Q: What does optB86b-vdW give for SrSnS2 (100) (space group P21/m, #11) (8.4 Å thin film)?
A: The surface electron affinity is 3.3 eV.

Q: What does DFT-HSE06 give for Cs2NaCo(CN)6 (010) (space group P21/c, #14) (terminated by N over N, C and C, from the bulk band edges)?
A: The surface electron affinity is 2.1 eV.

Q: What does PBEsol+D3(BJ) give for BaSrCdAs2 (110) (space group Cmc21, #36) (8.7 Å thin film)?
A: The surface electron affinity is 1.5 eV.

Task: estimate the DFT-HSE06 result for the (11-20) surface of Y6IrO12 (space group R-3) (ending in Y over O, from the bulk band edges).
Answer: surface electron affinity 2.8 eV